{"compound": "Ca₃Fr₄H₁₀", "space_group": "I4/mmm", "method": "r2SCAN shifted to the HSE06 gap", "direct absorption onset at α = 1 μm⁻¹ [eV]": 3.76, "theoretical absorption threshold measured from the band-gap energy [eV]": 0.00, "direct absorption onset at α = 10 μm⁻¹ [eV]": 4.32, "α_dir(589 nm) [per μm]": 0.00, "ideal solar conversion efficiency of a 0.5 micron thick PV cell without phonon-assisted absorption [%]": 0.3}
{"compound": "Ba2ZnB6O12", "space_group": "P-1", "method": "r2SCAN shifted to the HSE06 gap", "direct absorption onset at α = 1 μm⁻¹ [eV]": 6.76, "theoretical absorption threshold measured from the band-gap energy [eV]": 0.73, "direct absorption onset at α = 10 μm⁻¹ [eV]": 7.93, "α_dir(589 nm) [per μm]": 0.00, "ideal solar conversion efficiency of a 0.5 micron thick PV cell without phonon-assisted absorption [%]": 0.0}
{"compound": "SnOHBr", "space_group": "C2/m", "method": "r2SCAN+rVV10 shifted to the HSE06 gap", "direct absorption onset at α = 1 μm⁻¹ [eV]": 2.86, "theoretical absorption threshold measured from the band-gap energy [eV]": 0.05, "direct absorption onset at α = 10 μm⁻¹ [eV]": 3.42, "α_dir(589 nm) [per μm]": 0.00, "ideal solar conversion efficiency of a 0.5 micron thick PV cell without phonon-assisted absorption [%]": 6.1}
{"compound": "TlYS₂O₈", "space_group": "C2/m", "method": "r2SCAN shifted to the HSE06 gap + spin-orbit coupling", "direct absorption onset at α = 1 μm⁻¹ [eV]": 6.49, "theoretical absorption threshold measured from the band-gap energy [eV]": 0.09, "direct absorption onset at α = 10 μm⁻¹ [eV]": 6.58, "α_dir(589 nm) [per μm]": 0.00, "ideal solar conversion efficiency of a 0.5 micron thick PV cell without phonon-assisted absorption [%]": 0.0}
{"compound": "C₈H₁₀ClN₃O", "space_group": "P-1", "method": "r2SCAN+rVV10 shifted to the HSE06 gap", "direct absorption onset at α = 1 μm⁻¹ [eV]": 3.75, "theoretical absorption threshold measured from the band-gap energy [eV]": 0.06, "direct absorption onset at α = 10 μm⁻¹ [eV]": 3.76, "α_dir(589 nm) [per μm]": 0.00, "ideal solar conversion efficiency of a 0.5 micron thick PV cell without phonon-assisted absorption [%]": 0.4}